compound & space group & system & method & minimum direct gap from r²SCAN-based G₀W₀ [eV] & E_g,dir − E_g (G0W0 on r2SCAN) [eV] \\
\hline
triclinic cesium orthotitanate & P-1 & start: r²SCAN & G0W0@r²SCAN & 4.64 & 0.10 \\